Calculated properties

monoclinic Sn<sub>2</sub>Si<sub>4</sub>C<sub>5</sub>Ge (P2), neutral Ge-on-Sn antisite, periodic cell with 24 atoms by HISS+SOC → calculated width of the largest electronic gap close to E<sub>F</sub> 1.244 eV, calculated energy of the lowest unoccupied state relative to the highest occupied state 1.244 eV